* rock salt YbO: SevenNet-0 (machine-learned potential) unit cell volume 106.9 Å³, number of atoms in the cell 8
* Ca<sub>4</sub>SiP<sub>4</sub> (P-43n): r²SCAN cell volume (Z = 8) 1668 Å³
* TiSi (Cmcm): AM05 conventional cell volume (Z = 4) 115.7 Å³, volume per atom 14.46 Å³
* Al4NP2Sb (P-4m2): PET-MAD-S 1.6 (machine-learned potential) unit cell volume 153.6 Å³, number of atoms in the cell 8
* ScYSi<sub>2</sub> (Amm2): r²SCAN unit cell volume 159.9 Å³, number of formula units Z 2, volume per atom 19.99 Å³
* PtRhCs<sub>4</sub>F<sub>12</sub> (P-3m1): SevenNet-l3i5 (machine-learned potential) cell volume V (18 atoms) 361.9 Å³, volume per atom 20.11 Å³
* Fe3NiCo2 (Cmmm): GGA-PBEsol volume of the conventional unit cell (12 atoms) 131.6 Å³
* α-CdSO4 (Pmn21): HSE06+D3 unit cell volume (Z = 2) 145.2 Å³
* NbTaN<sub>2</sub> (P4/mmm): GGA-PBE cell volume 43.07 Å³, number of formula units Z 1
* I<sub>2</sub>Br (C2): HSE06+D3 (remark: doubtful: it relaxed to a cell whose proportions differ from the given one's by over 8%) conventional cell volume 545.1 Å³, number of atoms in the cell 12
* Fe<sub>3</sub>SO<sub>6</sub> (R3): GGA-PBEsol unit cell volume (hexagonal axes) 350.3 Å³, number of formula units Z 3
* Ca3Cu3As2Sb (P-62m): MS1 cell volume (9 atoms) 178.6 Å³